1. Ti5WRh4 [P4/mmm]: DFT-r2SCAN V_zz at the W nucleus 27.7 ×10²¹ V/m², asymmetry parameter of the electric field gradient at W 0.00
2. PdNaH2F8 [P-1]: r2SCAN+rVV10 first-neighbor distance r(H–F) 0.95 Å, first-neighbor distance r(Pd–F) 1.85 Å, first-neighbor distance r(Na–F) 2.27 Å
3. C14H11N3S2 [P-1]: r2SCAN+rVV10 C24 2.5 GPa, C25 0.6 GPa, C26 7.5 GPa, C34 6.2 GPa, C35 -4.3 GPa, C36 0.1 GPa
4. laurionite-type lead iodide hydroxide, I vacancy defect: r2SCAN with HSE06 band edges trap level E_t − E_v (+1/0) 2.87 eV, trap depth E_c − E_t (+1/0) 0.82 eV
5. MnV3Sb2P6O24 [P1]: r2SCAN+U average Bader charge of Mn 1.61 e, average Bader charge of V 2.17 e, average Bader charge of Sb 2.10 e, average Bader charge of P 3.89 e, average Bader charge of O -1.48 e
6. CdNaF3 [R3c]: HSE06+BSE E_b^exc of the direct-exciton ground state 1.222 eV, R at 589 nm 4.795 %, n(589 nm) 1.561
7. In3MnCl5 [I4/mcm]: r2SCAN+U+rVV10 spacing between the uppermost valence band and the next one of like spin 0.00 eV
8. Ca2Ba3Ge2N6 [C2/c]: DFT-r2SCAN electronic dielectric constant 5.50, lattice contribution to the permittivity ε_latt 14.2, refractive index (RI) 2.35, birefringence 0.043, below-bandgap Fresnel reflectance 0.162, electronic polarizability α_e 33.9 Å³ per formula unit
9. Al3InN3Sb [Pm]: PET-OMAD-S (machine-learned potential) (remark: without LO-TO splitting) highest optical phonon frequency at Γ 750 cm^-1
10. TaNbAsBi [Pmm2]: DFT-r2SCAN (remark: without LO-TO splitting) highest optical phonon frequency at Γ 249 cm^-1
11. BiNa2RbBr6 [R3]: PBEsol+D3(BJ) computed VBM–CBM gap 3.51 eV
12. Al2IrSr [R-3m]: DFT-r2SCAN V_zz at the Sr nucleus -4.21 ×10²¹ V/m², asymmetry parameter of the electric field gradient at Sr 0.00, abs(C_Q) for Sr 31.1 MHz, highest NQR transition frequency for Sr 5.18 MHz, V_zz at the Al nucleus 4.96 ×10²¹ V/m², asymmetry parameter of the electric field gradient at Al 0.00
13. AuZnRhSc [Pmmm]: DFT-r2SCAN λ 0.309, electron MFP at 300 K 9.474 nm
14. PdPbF6 [R-3], +2% biaxial strain in the (0001) plane, other dimensions held: DFT-PBEsol softest optical mode frequency at q = 0 (negative if unstable) 78.75 cm^-1, one-third of the trace of the high-frequency dielectric tensor 3.979, static refractive index n(0) averaged over directions 1.995
15. GaIr4Fe3 [P4_2/mmc]: DFT-r2SCAN largest atomic magnetic moment 3.39 μB, volume magnetization μ_0M 0.00 T, absolute DOS spin polarization at E_F 0.00 %, FM stabilisation energy against the most favourable competing order -91 meV per magnetic atom
16. CaAlO(BO3) [Ccc2], Be on B's site, in the growth that favours it most: r2SCAN with HSE06 band edges formation energy (E_F = E_g/2) 1.42 eV
17. Ni2VGa [Fm-3m]: r2SCAN-L formation energy from the elements -0.27 eV per atom
18. InY5Te4 [I4/m]: r2SCAN+rVV10 N_4d(E_F) of Y in states/(eV·Y atom) 0.58, N_5s(E_F) of In in states/(eV·In atom) 0.005, N_5p(E_F) of In in states/(eV·In atom) 0.23, N_5s(E_F) of Te in states/(eV·Te atom) 0.004, N_5p(E_F) of Te in states/(eV·Te atom) 0.066
19. GaHg2AgS4 [I-42m]: vdW-DF-cx crystal density 6.27 g/cc, E_compound − E_competing phases 22 meV/atom
20. Rh4MnTi5 [P4/mmm]: DFT-HSE06 formation energy from the elements -0.71 eV per atom
21. GaMg2Y3 [P-3m1]: DFT-r2SCAN magnetic moment 0.00 μB per atom
22. Pt2MgBaSi2 [P-3m1]: DFT-r2SCAN product of resistivity and electron mean free path along the least favourable axis 192 ×10⁻¹⁶ Ω m²
23. Pd8Mn2S [P4/mmm]: r2SCAN + spin-orbit coupling net spin magnetization 0.64 T
24. bismuth metasilicate (Bi2SiO5) [C2/c]: DFT-r2SCAN rms displacement of Bi along the a axis at 298 K 0.099 Å, rms displacement u_rms of Bi along [010] at T = 298 K 0.095 Å, u_rms of Bi along c at 298 K 0.108 Å, rms displacement of Si along the a axis at 298 K 0.088 Å, rms displacement u_rms of Si along [010] at T = 298 K 0.082 Å, u_rms of Si along c at 298 K 0.104 Å
25. andalusite (Al2SiO5), substitutional Cl on the O site, Wyckoff position 4g (0.42, 0.64, 0), chemical potential limit giving the lowest defect formation energy: r2SCAN with HSE06 band edges defect formation energy at the valence band maximum (q = +1) -1.86 eV, defect formation energy at the valence band maximum (q = 0) 3.68 eV, defect formation energy at the valence band maximum (q = -1) 7.51 eV
26. GaCu4Ba2Ge3 [P-4m2]: DFT-r2SCAN CIELAB lightness L* 76, CIELAB a* (+ red, − green) 4, yellowness (b*) 19, chroma in the CIE L*a*b* colour space 19
27. RhRb2Cl6 [Fm-3m]: DFT-HSE06 computed VBM–CBM gap 1.23 eV
28. GaZnTi2 [P4/mmm]: DFT-PBEsol elastic stiffness constant C13 112.9 GPa, elastic stiffness constant C33 167.1 GPa, elastic stiffness constant C44 116.8 GPa, ν_VRH 0.305, isotropic aggregate V_P 5.638 km s⁻¹, transverse sound velocity v_t of the polycrystalline aggregate 2.988 km s⁻¹
29. CaB3O5(OH) [Pna21]: DFT-HSE06 computed VBM–CBM gap 7.55 eV
30. Ir10WTa [C2/m]: r2SCAN+rVV10 density of states within about 0.4 eV of the Fermi energy 0.586 states/eV per atom
31. Y2Ni4ZnAs3 [P-4m2], neutral Ni interstitial, 30-atom cell, from the pure elements: PET-OMat-S (machine-learned potential) ΔE_f 1.94 eV
32. ZnRuNi2N [P4/mmm]: DFT-r2SCAN relative change in magnetic moment per unit volumetric strain, (dM/M)/(dV/V) 4.58, bulk modulus 229 GPa